MgCdSeTe [R3m] by PET-MAD-S 1.6 (machine-learned potential) → unit cell volume (hexagonal axes) 369.3 Å³, number of formula units Z 3
monoclinic Pt$_{3}$AgRu$_{4}$ [P2/m] by PET-OMat-S (machine-learned potential) → unit cell volume (8 atoms) 119.1 Å³
tetragonal mercury(I) bromide (HgBr) [I4/mmm] by rev-vdW-DF2 → unit cell volume 244.6 Å³, number of atoms in the cell 8
orthorhombic SnHfSi$_{2}$O$_{8}$ [Imm2] by DFT-PBEsol → unit cell volume (Z = 2) 242.0 Å³
rhombohedral BaMgZn$_{2}$ [R3m] by DFT-r2SCAN → unit cell volume (hexagonal axes) 329.6 Å³, number of atoms in the cell 12
monoclinic Zr$_{2}$VTe$_{4}$ [C2/m] by DFT-r2SCAN → unit cell volume 373.5 Å³, number of atoms in the cell 14, volume per atom 26.68 Å³
trigonal SbO [P-3m1] by DFT (LDA) → unit cell volume 203.6 Å³, number of formula units Z 6, volume per atom 16.97 Å³
orthorhombic LaYPt$_{2}$ [Amm2] by DFT-PBEsol → unit cell volume (Z = 2) 183.2 Å³
monoclinic In$_{2}$Al$_{4}$PSb$_{5}$ [Cm] by MACE-MPA-0 (machine-learned potential) → unit cell volume 722.7 Å³, number of formula units Z 2
trigonal CdZn$_{5}$S$_{3}$Se$_{3}$ [P3m1] by Stillinger-Weber (force field) → unit cell volume (12 atoms) 266.2 Å³
rock-salt yttrium monoantimonide [Fm-3m] by AM05 → unit cell volume (8 atoms) 229.3 Å³
trigonal TiZrTaSe$_{6}$ [P3m1] by r²SCAN+rVV10 → unit cell volume 208.5 Å³, number of formula units Z 1
3R-tungsten disulphide by PBE+D3(BJ) → unit cell volume (hexagonal axes, Z = 3) 156.2 Å³, volume per atom 17.35 Å³
tetragonal Sr$_{2}$MnRh$_{3}$Sn$_{4}$ [P-4m2] by DFT-r2SCAN → unit cell volume 227.3 Å³, number of formula units Z 1, volume per atom 22.73 Å³
cubic Ba$_{2}$TiSnO$_{6}$ [Fm-3m] by DFT-PBE → unit cell volume (40 atoms) 550.9 Å³
rhombohedral Co$_{2}$Ag$_{2}$Cu$_{3}$ [R3m] by PET-OMat-S (machine-learned potential) → unit cell volume (hexagonal axes) 281.3 Å³, number of atoms in the cell 21
trigonal Cr$_{2}$WAlN$_{4}$ [P3m1] by DFT-PBEsol (remark: doubtful) → unit cell volume 138.8 Å³, number of atoms in the cell 16
tetragonal Ni$_{5}$InP [P4/mmm] by DFT-r2SCAN → unit cell volume 84.93 Å³, number of atoms in the cell 7
orthorhombic PdNiGe$_{2}$ [Pmn2$_{1}$] by DFT-PBE → unit cell volume (Z = 2) 121.9 Å³, volume per atom 15.24 Å³
Dy3Ni6Al2 [Im-3m] by DFT-r2SCAN → unit cell volume 693.0 Å³, number of formula units Z 4
tetragonal ordered HgSn$_{0.5}$Ge$_{0.5}$As$_{2}$ [I-4] by SCAN+rVV10 → unit cell volume 421.3 Å³, number of atoms in the cell 16, volume per atom 26.33 Å³
rhombohedral GaGeSb [R-3m] by optPBE-vdW → unit cell volume (hexagonal axes, Z = 6) 511.7 Å³
tetragonal TaNi$_{3}$ by DFT-r2SCAN → unit cell volume (Z = 2) 96.08 Å³, volume per atom 12.01 Å³
orthorhombic Fe$_{2}$PtPd [Pmmm] by MACE-MPA-0 (machine-learned potential) → unit cell volume (4 atoms) 56.29 Å³, volume per atom 14.07 Å³